DFT results

[DFT-r2SCAN] Sr3Tm2O6 in R3 (remark: 4f moments left out): net moment = 0.00 μB/formula unit
[DFT-r2SCAN] CaThGe3 in Pmma: net moment = 0.00 μB/formula unit
[PBEsol+SOC] KYNiCl6 in P312 (remark: another spin order may be lower): net moment = 2.00 μB/formula unit
[DFT-HSE06] Cd2(CN2)F2 in P-3m1: net moment = 0.00 μB/formula unit
[DFT-r2SCAN] Zr6CuPb2 in P-62m: net moment = 0.00 μB/formula unit
[r²SCAN+U] α-cobalt pyrophosphate in P21/c: net moment = 0.00 μB/formula unit
[r²SCAN+rVV10] Tl3VSe4 in I-43m: net moment = 0.00 μB/formula unit
[DFT-r2SCAN] Mn2Co2NiSb2 in P-4m2: net moment = 10.19 μB/formula unit
[AK13] Ba2MnMoO6 in Fm-3m (remark: doubtful: the result may owe much to the strain of another method's geometry; other calculations of this phase find no net moment): net moment = 4.41 μB/formula unit
[r²SCAN+rVV10] AuI2 in P-1: net moment = 0.00 μB/formula unit
[r²SCAN+rVV10] TiTaSe in P4/nmm: net moment = 0.00 μB/formula unit
[DFT-r2SCAN] UV2Al20 in Fd-3m: net moment = 0.00 μB/formula unit
[DFT-r2SCAN] Sr11Ta3O18 in P-3: net moment = 0.00 μB/formula unit
[DFT-r2SCAN] Mg4RhCu in P4/mcc: net moment = 0.00 μB/formula unit
[PBEsol+SOC] Mg2Co3In in Cmmm (remark: another spin order may be lower): net moment = 0.73 μB/formula unit
[DFT-r2SCAN] CaPdGa in Pnma: net moment = 0.00 μB/formula unit
[DFT-r2SCAN] ZrNiGe in P-62m: net moment = 0.00 μB/formula unit
[DFT-r2SCAN] CoAgZn6 in P-6m2: net moment = 0.00 μB/formula unit
[DFT-r2SCAN] La3InS6 in P21212: net moment = 0.00 μB/formula unit
[DFT-r2SCAN] VW2C3 in R-3m: net moment = 0.00 μB/formula unit
[r²SCAN+rVV10] Li5ReN4 in Pmmn: net moment = 0.00 μB/formula unit
[DFT-HSE06] Cs8Pb7CdO12 in R3: net moment = 0.00 μB/formula unit
[r²SCAN+rVV10] Sb2(NH3)O3 in P31m: net moment = 0.00 μB/formula unit
[HISS] VNbO4 in I41/a: net moment = 2.00 μB/formula unit